Calculated properties

1. SiGe (space group P63/mmc): GGA-PBEsol conventional cell volume 70.54 Å³, number of formula units Z 2